Simulation summary

[WC] ordered In0.5Al0.5As in P4/mmm: unit-cell volume (4 atoms) = 82.31 Å³
[PET-OMat-S (machine-learned potential)] ScAgSiSn in Pmmm: cell volume V = 77.92 Å³, number of formula units Z = 1
[GGA-PBEsol] Cu3PtLa4 in Pmm2: cell volume (8 atoms) = 192.2 Å³
[B3LYP] C15 LaRh2 in Fd-3m: unit-cell volume (Z = 8) = 467.3 Å³, volume per atom = 19.47 Å³
[PET-MAD-S 1.6 (machine-learned potential)] Bi2GeTe4 in I-4m2: unit cell volume = 471.7 Å³, number of atoms in the cell = 14
[r²SCAN] TiTaMo2 in Fm-3m: volume of the unit cell (16 atoms) = 259.0 Å³, volume per atom = 16.19 Å³
[HSEsol] ThGeO4 in I41/amd: cell volume V (Z = 4) = 336.7 Å³
[HSEsol] wurtzite-stannite CdCu2GeS4 in Pmn2_1: unit-cell volume = 310.6 Å³, number of formula units Z = 2, volume per atom = 19.41 Å³
[r2SCAN+U] Pb4MnO5 in P21/m: cell volume V = 391.0 Å³, number of atoms in the cell = 20
[r²SCAN] WPt7 in I4/mmm: cell volume V = 245.8 Å³, number of atoms in the cell = 16
[r²SCAN] Hf6ZnBi2 in P-62m: unit cell volume (9 atoms) = 196.6 Å³, volume per atom = 21.85 Å³
[GGA-PBEsol] BiMnLaO6 in P312 (remark: not the ground state): unit-cell volume (9 atoms) = 123.4 Å³, volume per atom = 13.71 Å³
[optB86b-vdW] TaMoTe2S2 in P-3m1: unit cell volume = 265.2 Å³, number of formula units Z = 2
[MACE-MPA-0 (machine-learned potential)] Pd2CoZr3Ge3 in Amm2: unit-cell volume = 301.4 Å³, number of atoms in the cell = 18
[r²SCAN] Rh4O3 in P-4m2: volume of the unit cell (Z = 11) = 893.2 Å³
[r²SCAN] Co2NiGe3 in Pnma: unit cell volume (Z = 4) = 313.4 Å³
[r²SCAN] ScBeCH in P3m1: unit cell volume (Z = 1) = 31.88 Å³, volume per atom = 7.970 Å³
[r2SCAN+rVV10] ordered WSe0.75S0.25Te in Pm: volume of the conventional unit cell = 274.4 Å³, number of atoms in the cell = 12, volume per atom = 22.86 Å³
[r2SCAN+U] Fe3Ba2F10 in P2_1/c: unit cell volume (Z = 4) = 853.2 Å³, volume per atom = 14.22 Å³
[PET-OMat-S (machine-learned potential)] wurtzite ZnTe in P6_3mc: cell volume V (Z = 2) = 118.3 Å³
[GGA-PBEsol] GaTa2Si in P6_3/mmc: unit-cell volume = 137.7 Å³, number of formula units Z = 2
[vdW-DF-cx] BaHF in Pnma: volume of the conventional unit cell = 219.5 Å³, number of formula units Z = 4
[PET-MAD-S 1.6 (machine-learned potential)] Mg2Hg4SeTe5 in Cm: unit cell volume (Z = 2) = 810.2 Å³
[GGA-PBEsol] RbNaCuAs in Ama2: unit cell volume = 416.3 Å³, number of atoms in the cell = 16
[HSE06+D3] SbSI in P3m1: unit cell volume (Z = 1) = 94.14 Å³
[DFT-LDA] PH4Br in P4/nmm: conventional cell volume = 138.1 Å³, number of formula units Z = 2, volume per atom = 11.51 Å³
[PET-MAD-S 1.6 (machine-learned potential)] SnSi4C5 in Imm2: volume of the unit cell = 227.5 Å³, number of formula units Z = 2
[rev-vdW-DF2] MoVTe4 in P-6m2: unit cell volume (Z = 1) = 151.2 Å³
[r²SCAN] Ti3Sr2KON5 in P4/nmm: volume of the unit cell = 350.4 Å³, number of atoms in the cell = 24, volume per atom = 14.60 Å³
[WC] BeZnS2 in P-4m2: unit cell volume (4 atoms) = 66.57 Å³
[PET-MAD-S 1.6 (machine-learned potential)] Bi2O3 in P-3m1: unit cell volume (5 atoms) = 76.61 Å³
[r²SCAN] Zr3Pt4 in R-3: unit cell volume (hexagonal axes, 42 atoms) = 763.6 Å³, volume per atom = 18.18 Å³